Y3Mg2Pd4 in C2/m
functional: r²SCAN
Fermi-level DOS projected onto Y 4d orbitals (per eV per Y atom): 0.76
Fermi-level DOS projected onto Pd 4d orbitals (per eV per Pd atom): 0.11

Zr3Ni6Zn2 in Im-3m
functional: r²SCAN
mean Zr Bader volume: 16.0 Å³
mean Ni Bader volume: 12.9 Å³
mean Zn Bader volume: 14.6 Å³